Computed values

phosphophyllite (Zn2Fe(PO4)2·4H2O) by r2SCAN+U -> number of 3d electrons per zinc atom in filled states 9.9, zinc 3d band centre (filled states only, valence band top at zero) -5.55 eV, number of 3d electrons per iron atom in filled states 6.2, iron 3d band centre (filled states only, valence band top at zero) -3.04 eV, number of 1s electrons per hydrogen atom in filled states 0.4, hydrogen 1s band centre (filled states only, valence band top at zero) -8.70 eV
CaLa3Sb4 (space group Pm-3m) by r2SCAN+rVV10 -> number of 5d electrons per lanthanum atom in filled states 2.0, number of 4f electrons per lanthanum atom in filled states 0.1, normalized first moment of the occupied La 4f projected density of states about E_F -0.70 eV, number of 5s electrons per antimony atom in filled states 1.6, normalized first moment of the occupied Sb 5s projected density of states about E_F -7.99 eV, number of 5p electrons per antimony atom in filled states 4.0
cobalt zinc germanide (Co5ZnGe3) (space group P63/mcm, no. 193) by r2SCAN -> number of 3d electrons per cobalt atom in filled states 8.0, normalized first moment of the occupied Co 3d projected density of states about E_F -2.15 eV, number of 3d electrons per zinc atom in filled states 9.9, normalized first moment of the occupied Zn 3d projected density of states about E_F -8.21 eV, number of 4s electrons per germanium atom in filled states 1.4, normalized first moment of the occupied Ge 4s projected density of states about E_F -10.02 eV
Ag2ZnSnS4 (space group I-4) by r2SCAN -> number of 5p electrons per tin atom in filled states 1.9, number of 3p electrons per sulfur atom in filled states 4.9, sulfur 3p band centre (filled states only, valence band top at zero) -3.07 eV
aluminum chromium chloride (AlCrCl6) (space group C2, no. 5) by r2SCAN+U+rVV10 -> number of 3p electrons per aluminum atom in filled states 1.6, number of 3d electrons per chromium atom in filled states 4.5, chromium 3d band centre (filled states only, valence band top at zero) -2.09 eV, number of 3p electrons per chlorine atom in filled states 5.4, chlorine 3p band centre (filled states only, valence band top at zero) -2.13 eV
Sc2FeSn2 (space group C2/m) by r2SCAN -> number of 3d electrons per scandium atom in filled states 1.9, normalized first moment of the occupied Sc 3d projected density of states about E_F -1.63 eV, number of 3d electrons per iron atom in filled states 6.8, normalized first moment of the occupied Fe 3d projected density of states about E_F -2.39 eV, number of 5s electrons per tin atom in filled states 1.4, normalized first moment of the occupied Sn 5s projected density of states about E_F -7.98 eV
Ca-Ag-Zn-Ga compound Ca2Ag3ZnGa4 (space group P-4m2, no. 115) by r2SCAN -> number of 4d electrons per silver atom in filled states 9.7, normalized first moment of the occupied Ag 4d projected density of states about E_F -5.41 eV, number of 3d electrons per zinc atom in filled states 10, normalized first moment of the occupied Zn 3d projected density of states about E_F -7.41 eV, number of 4s electrons per gallium atom in filled states 1.4, normalized first moment of the occupied Ga 4s projected density of states about E_F -6.27 eV
CsBiC2O6 (space group C2/c, no. 15) by r2SCAN -> number of 2p electrons per carbon atom in filled states 1.4, carbon 2p band centre (filled states only, valence band top at zero) -5.67 eV, number of 2p electrons per oxygen atom in filled states 4.8, oxygen 2p band centre (filled states only, valence band top at zero) -2.94 eV
Mo5Rh6Pd (space group Immm) by r2SCAN -> number of 4d electrons per molybdenum atom in filled states 5.1, normalized first moment of the occupied Mo 4d projected density of states about E_F -2.95 eV, number of 4d electrons per rhodium atom in filled states 8.2, normalized first moment of the occupied Rh 4d projected density of states about E_F -3.21 eV, number of 4d electrons per palladium atom in filled states 9.1, normalized first moment of the occupied Pd 4d projected density of states about E_F -3.63 eV
ordered CaCu2As0.5P1.5 (space group P-4m2, no. 115) by r2SCAN -> number of 3d electrons per copper atom in filled states 9.7, normalized first moment of the occupied Cu 3d projected density of states about E_F -3.47 eV, number of 4s electrons per arsenic atom in filled states 1.8, normalized first moment of the occupied As 4s projected density of states about E_F -11.37 eV, number of 4p electrons per arsenic atom in filled states 3.9, normalized first moment of the occupied As 4p projected density of states about E_F -4.24 eV
strontium bismuth vanadium oxide (Sr3BiV3O12) (space group C2/m, no. 12) by r2SCAN -> number of 2p electrons per oxygen atom in filled states 4.9, oxygen 2p band centre (filled states only, valence band top at zero) -2.06 eV
Y-Ru-Ag compound Y4RuAg3 (space group P4/mmm, no. 123) by r2SCAN -> number of 4d electrons per yttrium atom in filled states 2.1, normalized first moment of the occupied Y 4d projected density of states about E_F -1.92 eV, number of 4d electrons per ruthenium atom in filled states 7.5, normalized first moment of the occupied Ru 4d projected density of states about E_F -1.78 eV, number of 4d electrons per silver atom in filled states 9.7, normalized first moment of the occupied Ag 4d projected density of states about E_F -5.28 eV
neodymium manganese copper phosphide (Nd2Mn3Cu9P7) (space group P-6, no. 174) by r2SCAN -> number of 3p electrons per phosphorus atom in filled states 4.2, normalized first moment of the occupied P 3p projected density of states about E_F -4.61 eV
IrGdBN (space group P4/nmm, no. 129) by r2SCAN -> number of 5d electrons per gadolinium atom in filled states 1.6, normalized first moment of the occupied Gd 5d projected density of states about E_F -3.82 eV, number of 4f electrons per gadolinium atom in filled states 7.1, normalized first moment of the occupied Gd 4f projected density of states about E_F -5.16 eV, number of 5d electrons per iridium atom in filled states 7.9, normalized first moment of the occupied Ir 5d projected density of states about E_F -3.54 eV
barium copper manganese chloride (BaCu2MnCl8) (space group C2/m, no. 12) by r2SCAN+U+rVV10 -> number of 5p electrons per barium atom in filled states 6.0, barium 5p band centre (filled states only, valence band top at zero) -11.59 eV, number of 3d electrons per copper atom in filled states 9.3, copper 3d band centre (filled states only, valence band top at zero) -3.68 eV, number of 3d electrons per manganese atom in filled states 5.2, manganese 3d band centre (filled states only, valence band top at zero) -2.98 eV
Ba-Zr-Zn compound BaZrZn4 (space group P6/mmm, no. 191) by r2SCAN -> number of 5p electrons per barium atom in filled states 6.0, normalized first moment of the occupied Ba 5p projected density of states about E_F -14.11 eV, number of 4d electrons per zirconium atom in filled states 3.9, normalized first moment of the occupied Zr 4d projected density of states about E_F -1.82 eV, number of 3d electrons per zinc atom in filled states 10, normalized first moment of the occupied Zn 3d projected density of states about E_F -7.26 eV